Calculated properties

Crystal; Space group; System; Functional; Remark; Result
Gd₂Sr₂O₅; P3̄m1, No. 164; -; r2SCAN meta-GGA; -; net magnetic moment μ 0.00 μ_B/atom
MgHg₃CdTe₅; R3m, No. 160; at 1.5 gigapascals; r2SCAN meta-GGA; -; calculated band gap 0.21 eV
La2AgC2; C2/c; -; r2SCAN meta-GGA; -; density 6.13 g/cc
HgEu; Pm3̄m, No. 221; -; r2SCAN meta-GGA; metallic, and in good metals electrons carry most of the heat; "bulk-to-shear modulus ratio 1.85; compressional wave velocity 2.65 km/s; vt 1.48 km/s; mean acoustic wave velocity 1.65 km/s; Debye temperature (ΘD) 161 K; glass limit of κ_lat 0.33 W/mK"
platinum; R3̄m, No. 166; -; PET-OMat-S (machine-learned potential); -; total energy with respect to the face-centered cubic phase 37.11 meV/atom
Au₂GeBi; R3̄m, No. 166; -; r2SCAN meta-GGA; -; resistivity–mean free path product along the worst axis 10.4 ×10⁻¹⁶ Ω m²
parakeldyshite (ZrNa₂Si₂O₇); P1̄, No. 2; (0 0 1) face, NaO termination above SiO, from the bulk band edges; r2SCAN meta-GGA; -; conduction band minimum below the vacuum level -0.24 eV
Ga₂Au₂MgY; P3̄m1, No. 164; -; r2SCAN meta-GGA; -; "R at λ = 450 nm 45 %; R at λ = 550 nm 38 %; R at λ = 633 nm 51 %; R at λ = 650 nm 55 %"
Ca₂In/Ga₂AsP (110) interface; -; -; r2SCAN meta-GGA; -; energy per unit interface area -0.89 J/m^2
BeKAs; P6̄m2, No. 187; -; vdW-DF2; -; min. optical phonon freq. at Γ (imag. as negative) 101.3 cm-1
NiMg₃La; P2₁/m, No. 11; -; r2SCAN meta-GGA; -; "electric field gradient Vzz at La 4.26 ×10²¹ V/m²; (Vxx − Vyy)/Vzz at the La site 0.64; absolute value of eQV_zz/h at the lanthanum nucleus 21.2 MHz; highest ν_NQR(La) 4.35 MHz; electric field gradient Vzz at Ni 6.74 ×10²¹ V/m²; (Vxx − Vyy)/Vzz at the Ni site 0.37"
WZn₂O₄; C2/c, No. 15; tungsten antisite on the zinc site; r2SCAN with HSE06 band edges; -; emission linewidth at 300 K for electron capture by the +1 charge state 0.42 eV
Li2TlGaO4; I-42m; -; r2SCAN meta-GGA; -; "electric field gradient Vzz at Ga 0.37 ×10²¹ V/m²; (Vxx − Vyy)/Vzz at the Ga site 0.00; absolute value of eQV_zz/h at the gallium nucleus 1.53 MHz; highest ν_NQR(Ga) 0.763 MHz; electric field gradient Vzz at O 8.22 ×10²¹ V/m²; (Vxx − Vyy)/Vzz at the O site 0.92"
AgCuZnTiSe4; I-4; -; DFT (PBEsol); -; min. optical phonon freq. at Γ (imag. as negative) 39.13 cm-1
magnesium metasilicate; Pbca, No. 61; vacancy on the magnesium sublattice, crystallographic site 8c, frac. coords. [0.14, 0.12, 0.51]; r2SCAN with HSE06 band edges; -; "ZPL energy for electron capture by the -1 charge state 3.84 eV; Franck–Condon relaxation energy on electron trapping by the -1 charge state 1.45 eV; ⟨ħω⟩ (e⁻ capture, initial q = -1) 87 meV; S (Huang–Rhys, lower bound) for e⁻ capture at q = -1 16.6; classical ΔEb for nonradiative electron capture at charge -1 0.98 eV; PL peak position for radiative electron capture by the -1 charge state 2.39 eV"
Al₃Co₂Cu; P4/mmm, No. 123; -; PET-OMat-S (machine-learned potential); -; min. optical phonon freq. at Γ (imag. as negative) 126.9 cm-1